When cubic HfFeIrAl in F-43m, #216 is calculated with HSE, the electronic part of the relative permittivity (εel) is 18.5, the optical index n is 4.31, the birefringence Δn is 0.000, the optical reflectivity at photon energies below Eg is 0.388 and the electronic polarizability is 11.8 Å³ per formula unit. When orthorhombic La3MoO7 in Pmn21, #31 is calculated with r2SCAN+U and PBEsol+U (remark: has imaginary modes), the electronic part of the relative permittivity (εel) is 5.54, the optical index n is 2.35, the birefringence Δn is 0.183, the optical reflectivity at photon energies below Eg is 0.163, the electronic polarizability is 23.6 Å³ per formula unit and the maximum polar LO phonon wavenumber is 732 1/cm. We ran r2SCAN and PBEsol+U on tetragonal NaFeAs in P4/nmm, #129 and found that its electronic part of the relative permittivity (εel) is 23.0, its ε_ionic is 3.24, its optical index n is 4.80, its birefringence Δn is 2.646, its optical reflectivity at photon energies below Eg is 0.429 and its electronic polarizability is 11.9 Å³ per formula unit. When Sr2MnTiO5 in Ima2 is calculated with HSE, the electronic part of the relative permittivity (εel) is 4.31, the optical index n is 2.08, the birefringence Δn is 0.065, the optical reflectivity at photon energies below Eg is 0.122 and the electronic polarizability is 15.5 Å³ per formula unit. When orthorhombic Sr2Nb2O7 in Ima2, #46 is calculated with r²SCAN, the electronic part of the relative permittivity (εel) is 4.59, the lowest zone-centre optical mode frequency is 52 1/cm, the top of the phonon spectrum at Γ with the LO–TO correction applied is 869 1/cm and the average polar-mode frequency ⟨ω⟩ is 92 1/cm. We ran HSE on MnGaMoO6 in P42nm and found that its electronic part of the relative permittivity (εel) is 7.48, its optical index n is 2.74, its birefringence Δn is 0.293, its optical reflectivity at photon energies below Eg is 0.216 and its electronic polarizability is 14.9 Å³ per formula unit. We ran HSE on ZrPdSn in F-43m and found that its electronic part of the relative permittivity (εel) is 17.4, its optical index n is 4.18, its birefringence Δn is 0.000, its optical reflectivity at photon energies below Eg is 0.377 and its electronic polarizability is 13.0 Å³ per formula unit. We ran HSE on monoclinic Sr3MoO6 in C2/m, #12 and found that its electronic part of the relative permittivity (εel) is 3.98, its optical index n is 1.99, its birefringence Δn is 0.024, its optical reflectivity at photon energies below Eg is 0.110 and its electronic polarizability is 17.6 Å³ per formula unit. We ran r2SCAN and r2SCAN+rVV10 on rhombohedral YAg3Te3 in R-3, #148 and found that its electronic part of the relative permittivity (εel) is 10.1, its ε_ionic is 6.92, its optical index n is 3.18, its birefringence Δn is 0.235, its optical reflectivity at photon energies below Eg is 0.272 and its electronic polarizability is 34.1 Å³ per formula unit. When monoclinic CaSn3S4 in Pm, #6 is calculated with r2SCAN and r2SCAN+rVV10, the electronic part of the relative permittivity (εel) is 13.4, the ε_ionic is 29.2, the optical index n is 3.67, the birefringence Δn is 0.376, the optical reflectivity at photon energies below Eg is 0.326 and the electronic polarizability is 37.0 Å³ per formula unit. We ran r²SCAN on monoclinic BaTiO3 in P21/m, #11 and found that its electronic part of the relative permittivity (εel) is 3.22, its ε_ionic is 10.1, its optical index n is 1.80, its birefringence Δn is 0.156, its optical reflectivity at photon energies below Eg is 0.081 and its electronic polarizability is 9.77 Å³ per formula unit. In experiments on BaTiO3 (P4mm), the electronic permittivity is 5.4, the refractive index is 2.365 (at 546 nm) and the size of the birefringence is 0.064 (single crystal, at 600 nm). When cubic Zn8Se7S in F-43m, #216 is calculated with r2SCANh, the electronic part of the relative permittivity (εel) is 5.93, the lowest zone-centre optical mode frequency is 57 1/cm and the top of the phonon spectrum at Γ with the LO–TO correction applied is 294 1/cm. We ran HSE on rhombohedral Fe2Cr(PO4)3 in R-3c, #167 and found that its electronic part of the relative permittivity (εel) is 3.45, its optical index n is 1.86, its birefringence Δn is 0.013, its optical reflectivity at photon energies below Eg is 0.090 and its electronic polarizability is 22.6 Å³ per formula unit. We ran HSE on triclinic Ag6SeSF2 in P1, #1 and found that its electronic part of the relative permittivity (εel) is 6.45, its optical index n is 2.54, its birefringence Δn is 0.232, its optical reflectivity at photon energies below Eg is 0.189 and its electronic polarizability is 28.8 Å³ per formula unit. We ran r²SCAN on T-YTaO4 and found that its electronic part of the relative permittivity (εel) is 4.23, its ε_ionic is 14.8, its optical index n is 2.06, its birefringence Δn is 0.048, its optical reflectivity at photon energies below Eg is 0.119 and its electronic polarizability is 9.16 Å³ per formula unit. When Ba2BiNbO6 in R-3 is calculated with r²SCAN, the electronic part of the relative permittivity (εel) is 5.46, the optical index n is 2.34, the birefringence Δn is 0.019, the optical reflectivity at photon energies below Eg is 0.161, the electronic polarizability is 22.5 Å³ per formula unit and the maximum polar LO phonon wavenumber is 646 1/cm. When gillespite (BaFeSi4O10) is calculated with r2SCAN+U and HSE06, the electronic part of the relative permittivity (εel) is 2.56, the ε_ionic is 4.00, the optical index n is 1.60, the birefringence Δn is 0.009, the optical reflectivity at photon energies below Eg is 0.053 and the electronic polarizability is 18.8 Å³ per formula unit. Experiment gives BaFeSi4O10 (P4/ncc) a refractive index of 1.619 (gillespite, at 589 nm, along c) and a size of the birefringence of 0.002 (gillespite, single crystal, at 589 nm). We ran r2SCAN and r2SCAN+rVV10 on HgC4N3H5Cl2 in P21/m and found that its electronic part of the relative permittivity (εel) is 3.36, its ε_ionic is 3.65, its optical index n is 1.83, its birefringence Δn is 0.155, its optical reflectivity at photon energies below Eg is 0.086 and its electronic polarizability is 19.0 Å³ per formula unit. We ran HSE on scheelite GdNbO4 and found that its electronic part of the relative permittivity (εel) is 4.21, its optical index n is 2.05, its birefringence Δn is 0.057, its optical reflectivity at photon energies below Eg is 0.119 and its electronic polarizability is 9.47 Å³ per formula unit. We ran HSE on monoclinic Cs2S2O3·H2O in C2/m, #12 and found that its electronic part of the relative permittivity (εel) is 2.66, its optical index n is 1.63, its birefringence Δn is 0.069, its optical reflectivity at photon energies below Eg is 0.057 and its electronic polarizability is 15.6 Å³ per formula unit. We ran r2SCAN and r2SCAN+rVV10 on monoclinic YBiSe3 in P21/m, #11 and found that its electronic part of the relative permittivity (εel) is 8.72, its ε_ionic is 18.8, its optical index n is 2.95, its birefringence Δn is 0.561, its optical reflectivity at photon energies below Eg is 0.244 and its electronic polarizability is 25.7 Å³ per formula unit. When tetragonal HgCdTe2 in I-42d, #122 is calculated with r2SCAN and r2SCAN+rVV10, the electronic part of the relative permittivity (εel) is 10.5, the ε_ionic is 5.57, the optical index n is 3.25, the birefringence Δn is 0.007, the optical reflectivity at photon energies below Eg is 0.280 and the electronic polarizability is 25.2 Å³ per formula unit. When trigonal Sr3CoTa2O9 in P-3m1, #164 is calculated with r2SCAN+U and HSE06 (remark: has imaginary modes), the electronic part of the relative permittivity (εel) is 4.13, the optical index n is 2.03, the birefringence Δn is 0.013, the optical reflectivity at photon energies below Eg is 0.116, the electronic polarizability is 23.6 Å³ per formula unit and the maximum polar LO phonon wavenumber is 875 1/cm. We ran r²SCAN on tetragonal Ba4OF6 in P42/nmc, #137 and found that its electronic part of the relative permittivity (εel) is 2.42, its ε_ionic is 5.67, its optical index n is 1.56, its birefringence Δn is 0.016, its optical reflectivity at photon energies below Eg is 0.047 and its electronic polarizability is 18.2 Å³ per formula unit.